Computed values

* Lu₃ScSb₄ in Pm3̄m, +3% uniaxial strain along [111]: DFT-r2SCAN stress along the uniaxial loading direction (positive for tension) 2.086 GPa